Task: estimate the r2SCAN+rVV10 result for monoclinic C$_{12}$H$_{19}$N$_{3}$O$_{5}$ (C2, monoclinic).
Answer: N 2p orbital occupancy per atom 3.7 and occupied N 2p band centre relative to the VBM -4.68 eV

Q: What does r²SCAN give for orthorhombic Ti$_{2}$PdPt (Cmmm, orthorhombic)?
A: The magnitude of the Pd quadrupole coupling constant is 18.5 MHz and the highest Pd NQR frequency is 5.51 MHz.

Q: What does GGA-PBEsol give for a Cd atom occupying a Sc lattice site (Cd$_{\mathrm{Sc}}$) in pyrochlore Sc$_{2}$Mn$_{2}$O$_{7}$ (substitution level 1/8)?
A: The substitution energy E$_{sub}$ is 7.3 eV.

Q: What does r²SCAN give for D03 Ta$_{3}$W?
A: The λ$_{e}$-ph is 0.65, the share of the total EPC constant due to the three lowest-frequency phonon branches is 36 %, the superconducting T$_{c}$ is 3.1 K, the anisotropic superconducting transition temperature is 3.3 K, the critical temperature T$_{c}$ estimated with McMillan's equation is 3.4 K and the Allen–Dynes T$_{c}$ is 3.5 K.

Q: What does r²SCAN give for tetragonal Zr$_{5}$Mn$_{4}$Rh (P4/mmm, tetragonal)?
A: The ω$_{p}$ is 3.64 eV, the RMS Fermi velocity is 3.23 ×10⁵ m/s, the λ × ρ$_{0}$ is 12.8 ×10⁻¹⁶ Ω m², the ħω_p,min is 0.91 eV, the maximum plasma energy ħω_p is 4.41 eV and the product of bulk resistivity and mean free path (ρ$_{0λ}$) along the optimal axis is 8.75 ×10⁻¹⁶ Ω m².

Task: estimate the r2SCAN+U result for Bi2FePd3O8 (P-1).
Answer: compression modulus 107 GPa

Q: What does r2SCAN with HSE06 band edges give for the Se self-interstitial (Se$_{\mathrm{i}}$) in cubic ordered Cd$_{0.25}$Zn$_{0.75}$Se (P-43m, cubic)?
A: The no. of unpaired electrons for defect charge +1 is 1 and the no. of unpaired electrons for defect charge 0 is 0.00.

Q: What does r2SCAN+rVV10 give for Na5SbS4Cl2 (Amm2)?
A: The electron m* (∥ a) is 0.70 m_0, the electron m* (∥ b) is 1.9 m_0 and the effective mass of electrons along the crystallographic c axis is 3.4 m_0.

Q: What does r²SCAN give for monoclinic CuZn(SeO$_{3}$)$_{2}$ (P2$_{1}$/c, monoclinic)?
A: The DOS effective mass m$_{d}$* of the conduction band is 4.7 m_0, the CB effective density of states at 300 K is 2.5e+20 per cm³, the separation between the lowest conduction band and the next one of the same spin is 0.04 eV, the energy distance to the bottom of the conduction band of opposite spin is 2.75 eV, the effective mass (holes) is 3.5 m_0 and the density of states effective mass of holes is 4.5 m_0.

Task: estimate the HSE06+BSE result for rhombohedral CsI$_{3}$ (R-3m, rhombohedral).
Answer: E$_{b}$ (lowest direct exciton) 2.495 eV and excitation energy of the lowest-lying bright excitonic state 2.257 eV

Q: What does rev-vdW-DF2 give for cubic Pb$_{2}$CdSeO$_{6}$ (Fm-3m, cubic) (remark: doubtful: the gap is so narrow that the bands may be inverted)?
A: The CBM effective mass is 0.31 m_0.

Q: What does r2SCANh give for orthorhombic Cs$_{2}$HgSn$_{3}$S$_{8}$ (P2$_{1}$2$_{1}$2$_{1}$, orthorhombic) (r2SCAN+rVV10 optimized structure)?
A: The theoretical smallest valence-to-conduction band separation at the same k-point is 2.61 eV.
When Cs2HgSn3S8 (P212121) is measured, the band gap is 2.72 eV (orthorhombic).

Q: What does GGA-PBEsol give for Na2UF6 (Immm)?
A: The lattice parameter along the a axis is 4.024 Å, the length of lattice vector b is 5.536 Å, the c-axis lattice parameter is 11.27 Å, the mass density is 5.264 g cm⁻³ and the average nearest-neighbor distance ⟨d$_{NN}$⟩ is 2.280 Å.
In the lab, it shows a density of 5.06 g/cm³ (γ, orthorhombic, X-ray diffraction).

Q: What does HSE give for AgAlO3 (Pmma)?
A: The theoretical smallest valence-to-conduction band separation at the same k-point is 2.00 eV and the bandgap calculated with spin–orbit coupling (SOC) is 1.84 eV.

Q: What does BEEF-vdW give for tetragonal VPtGa (I4mm, tetragonal)?
A: The density of electronic states g(E) within roughly 0.4 eV on either side of the Fermi level is 0.796 states/eV per atom.

Q: What does HSE give for monoclinic Sc(NO$_{3}$)$_{3}$ (P2$_{1}$/c, monoclinic)?
A: The theoretical band gap of the monolayer is 5.13 eV.

Q: What does r2SCAN+rVV10 give for monoclinic Tl$_{2}$AgBiCl$_{6}$ (P2$_{1}$/c, monoclinic)?
A: The E$_{f}$ is -1.1 eV/atom.

Task: estimate the r²SCAN result for monoclinic La$_{8}$Sc$_{2}$In (C2/m, monoclinic).
Answer: shortest La–Sc distance 3.49 Å, shortest La–La distance 3.52 Å and shortest La–In distance 3.58 Å

Task: estimate the r²SCAN result for orthorhombic ordered Ba$_{0.5}$Sr$_{1.5}$Si (Pmc2$_{1}$, orthorhombic) (at a temperature of 600 K).
Answer: phonon frequency below which 50% of the heat is carried 34 cm^-1 and phonon frequency below which 90% of the heat is carried 115 cm^-1

Q: What does r2SCANh give for rhombohedral CdAlSbTe (R3m, rhombohedral)?
A: The atomic volume is 32 Å³/atom.

Task: estimate the r²SCAN result for the (100) surface of W3NiB3 (Cmcm) (ending in W3NiB3 over W3NiB3).
Answer: change in distance of the outermost W atoms from the slab midplane on relaxation -0.13 Å, change in distance of the outermost Ni atoms from the slab midplane on relaxation -0.02 Å and change in distance of the outermost B atoms from the slab midplane on relaxation -0.09 Å

Task: estimate the r²SCAN result for hexagonal LaCu$_{2}$Sn (P6$_{3}$/mmc, hexagonal).
Answer: interband contribution to ε$_{2}$ at 3 eV 12 and interband contribution to ε$_{2}$ at 5 eV 7.6

Q: What does r²SCAN give for NASICON-type NaZr$_{2}$(AsO$_{4}$)$_{3}$?
A: The ab-plane hole mass is 1.8 m_0 and the c-axis hole mass m$_{h}$,c is 7.0 m_0.

Q: What does r²SCAN give for orthorhombic Mn$_{2}$Fe (Cmcm, orthorhombic)?
A: The resistivity–mean free path product along the worst axis is 48.0 ×10⁻¹⁶ Ω m².